Calculated properties

compound; symmetry; system; theory; remark; result
La2MgCu2; P4/mbm, tetragonal; -; r2SCAN; -; highest phonon energy ħω_max 23 meV
CoRuAu2; I-4m2; -; r2SCAN; -; minimum optical phonon frequency ω_min at the Γ point (imaginary modes negative) 113.8 cm^-1
monoclinic Nb6C5; C2/m; -; r2SCAN; -; bulk modulus K 249 GPa
Al7BN8; Cm, monoclinic; -; r2SCAN; -; mean LO phonon frequency ωLO 108 meV
gallium phosphide; -; Sb hopping between interstitial positions, 1+ charge state; CCSD(T) embedded in RPA+; The region's orbitals weren't clearly set apart from the rest in both structures, so the two regions may not be alike; energy barrier for migration in three dimensions 1.17 eV
MnReB8; P2/m; -; r2SCAN+SOC; -; "average DOS within approximately ±0.2 eV of the Fermi level 0.207 states/eV per atom; largest local magnetic moment (spin contribution) 0.881 μ_B; largest absolute orbital contribution to an atom's magnetic moment 0.003 μ_B"
Ca2Pt5Cu2In; P4/mbm, tetragonal; -; r2SCAN; -; "average Bader volume per Ca atom 12.0 Å3; average Bader volume per Pt atom 21.5 Å3; average Bader volume per Cu atom 11.6 Å3; average Bader volume per In atom 16.4 Å3"
Mg6SeS5; C2/m, monoclinic; -; r2SCAN; -; formation energy from the elements -1.63 eV/atom
ZnC4N2H4I2; P21/m; holes; HSE06 + SOC; -; "Seebeck coefficient S at T = 300 K and doping concentration 1e+18 cm⁻³ 690 μV K⁻¹; Seebeck coefficient S at T = 300 K and doping concentration 1e+19 cm⁻³ 492 μV K⁻¹; Seebeck coefficient S at T = 300 K and doping concentration 1e+20 cm⁻³ 294 μV K⁻¹; Seebeck coefficient S at T = 300 K and doping concentration 1e+21 cm⁻³ 105 μV K⁻¹"
Ti3Sn7O20; Cmmm; Cl on O's site, site 8o at 0.2 0 0.3; r2SCAN with HSE06 band edges; further charges may be stable; luminescence band width at 300 K for capture of a hole by the defect with charge 0 0.58 eV
Zr2IrZn; Fm-3m, cubic; -; r2SCAN; -; bulk modulus K 155 GPa
YPt4Zn8; I4/mmm, tetragonal; -; r2SCAN; -; "avg. Bader charge (Y) 1.79 e; avg. Bader charge (Pt) -1.06 e; avg. Bader charge (Zn) 0.31 e"
BaAl2Ge0.5Si1.5; I4/mmm, tetragonal; random-alloy phase; r2SCAN; -; formation energy from the elements -0.39 eV/atom
AuGaSiF6; P-1; -; r2SCAN; -; V/N 14.1 Å³/atom
LiAlB14; Imma; at 600 K; r2SCAN; -; wavenumber below which vibrational modes carry 90% of the heat current 663 cm^-1
SrPt3Ga4; P4/mmm, tetragonal; -; r2SCAN; -; bulk modulus K 110 GPa
Cs3CeAc3Te8; R-3m, rhombohedral; -; r2SCAN+rVV10; -; "E_hull 73 meV/atom; cohesive energy 4.21 eV/atom; theoretical density 5.24 g/cm³; ΔEf with SOC -1.660 eV/atom"
Mg2TaN3; C2/c; -; r2SCAN; -; "electronic contribution to the dielectric constant 5.58; ε_ion 16.4; refractive index 2.36; Δn 0.361; normal-incidence reflectance below the band gap 0.164; electronic polarizability αe 10.6 Å³ per formula unit"
Heusler Co2HfSn; Fm-3m, cubic; -; r2SCAN; -; formation energy from the elements -0.40 eV/atom
Ti4O3N; Pm-3m, cubic; -; r2SCAN; -; "closest Ti–N contact distance 2.13 angstrom; closest Ti–O contact distance 2.13 angstrom"
MgZnSb4; P2_1/c, monoclinic; (100) surface plane; r2SCAN+rVV10; -; surface formation energy 0.37 J/m2
Rb2KAuO2; Pnnm, orthorhombic; -; r2SCAN+rVV10; -; "number of 4p electrons per rubidium atom in filled states 5.9; mean energy of the filled rubidium 4p states measured from the valence band edge -11.09 eV; number of 3p electrons per potassium atom in filled states 5.9; mean energy of the filled potassium 3p states measured from the valence band edge -13.75 eV; number of 5d electrons per gold atom in filled states 9.4; mean energy of the filled gold 5d states measured from the valence band edge -3.27 eV"
Ac2MgSnS6; P2_1/c, monoclinic; -; r2SCAN; -; "principal component of the electric field gradient at the tin site 6.14 ×10²¹ V/m²; asymmetry parameter η of the Sn EFG tensor 0.18"
ScAlB4; P6/mmm, hexagonal; 2 + 2 superlattice; r2SCAN+D3(BJ); -; average DOS within approximately ±0.4 eV of the Fermi level 0.174 states/eV per atom
NaCl-type dysprosium arsenide; -; -; r2SCAN; -; closest Dy–As contact distance 2.90 angstrom
Pt3Ga2Sb; Cmcm, orthorhombic; -; r2SCAN+rVV10; -; formation energy from the elements -0.59 eV/atom
LiMn2Pd3; Pmma, orthorhombic; -; r2SCAN; -; "theoretical density 8.42 g/cm³; formation energy with respect to competing phases -1 meV/atom; cohesive energy 3.89 eV/atom; N(EF) 0.19 per eV per atom"
LiZnSBr; P3m1, trigonal; on the lattice of LiCdSBr; PBEsol; -; minimum optical phonon frequency ω_min at the Γ point (imaginary modes negative) 55.36 cm^-1
Ag2InGaO4; P-3m1, trigonal; -; AMSET without the carriers' screening of phonons (r2SCAN's bands fitted to HSE06's, with spin-orbit coupling); -; "hole mobility at 600 K (AMSET) 3 cm² V⁻¹ s⁻¹; AMSET-calculated p-type power factor maximized over carrier concentration at 600 K 16.9 μW/(cm K²); Seebeck coefficient calculated with AMSET at 600 K and a hole concentration of 10¹⁹ cm⁻³ 603 μV K⁻¹; ZT_max (p-type, T = 600 K, κph assumed) 0.74; hole drift mobility along the second-best axis at T = 600 K from AMSET 4 cm² V⁻¹ s⁻¹; polar optical phonon scattering rate of holes in the pure crystal at 600 K 239.5 per ps"
Pt4CuAl3; Pmmm, orthorhombic; -; PBEsol; -; average DOS within approximately ±0.4 eV of the Fermi level 0.279 states/eV per atom
Ag2SnGeS4; Ama2, orthorhombic; -; r2SCAN; -; theoretical density 4.84 g/cm³
W2SeS3; P-6m2, hexagonal; -; HSE06 + SOC; -; "thermoelectric power of the undoped crystal parallel to the a axis at 600 K -278 μV K⁻¹; thermoelectric power of the undoped crystal parallel to the a axis at 900 K -220 μV K⁻¹"